Formula & Symmetry & Theory & Result \\
\hline
MnNi$_3$Cu$_4$ & No. 12 & r2SCAN & energy above the convex hull 88 meV/atom; atomization energy per atom 4.11 eV atom⁻¹; DOS at E$_F$ 0.54 per eV per atom; unenhanced Sommerfeld coefficient γ 10.16 mJ/(mol K²); ρ$_{calc}$ 8.92 g/cm^3 \\
BaSr$_2$In$_3$ & No. 123 & r2SCAN & energy above the convex hull 37 meV/atom; atomization energy per atom 2.67 eV atom⁻¹; DOS at E$_F$ 0.60 per eV per atom; unenhanced Sommerfeld coefficient γ 8.52 mJ/(mol K²); ρ$_{calc}$ 5.18 g/cm^3 \\
Pd$_5$SiBi & No. 123 & r2SCAN & energy above the convex hull 3 meV/atom; atomization energy per atom 4.38 eV atom⁻¹; DOS at E$_F$ 0.38 per eV per atom; unenhanced Sommerfeld coefficient γ 6.16 mJ/(mol K²); ρ$_{calc}$ 11.14 g/cm^3; formation enthalpy with spin-orbit coupling -0.426 eV atom⁻¹ \\
La$_6$N$_5$F & No. 12 & r2SCAN & energy above the convex hull 0.0 meV/atom; atomization energy per atom 5.87 eV atom⁻¹; DOS at E$_F$ 0.25 per eV per atom; unenhanced Sommerfeld coefficient γ 7.1 mJ/(mol K²); ρ$_{calc}$ 6.92 g/cm^3 \\
MnPd$_2$Au$_9$ & No. 123 & r2SCAN & energy above the convex hull 24 meV/atom; atomization energy per atom 3.65 eV atom⁻¹; DOS at E$_F$ 0.32 per eV per atom; unenhanced Sommerfeld coefficient γ 9.1 mJ/(mol K²); ρ$_{calc}$ 16.73 g/cm^3; formation enthalpy with spin-orbit coupling -0.140 eV atom⁻¹ \\
Y$_3$Cu$_2$Al$_7$ & No. 166 & r2SCAN & energy above the convex hull 0.0 meV/atom; atomization energy per atom 4.31 eV atom⁻¹; DOS at E$_F$ 0.40 per eV per atom; unenhanced Sommerfeld coefficient γ 11.3 mJ/(mol K²); ρ$_{calc}$ 4.41 g/cm^3 \\
RuRh$_3$Zn$_2$ & No. 123 & r2SCAN & energy above the convex hull 64 meV/atom; atomization energy per atom 4.49 eV atom⁻¹; DOS at E$_F$ 0.59 per eV per atom; unenhanced Sommerfeld coefficient γ 8.40 mJ/(mol K²); ρ$_{calc}$ 11.14 g/cm^3 \\
Ca$_2$Tc$_2$CP$_2$ & No. 12 & r2SCAN & energy above the convex hull 0.0 meV/atom; atomization energy per atom 5.27 eV atom⁻¹; DOS at E$_F$ 0.35 per eV per atom; unenhanced Sommerfeld coefficient γ 5.88 mJ/(mol K²); ρ$_{calc}$ 4.70 g/cm^3 \\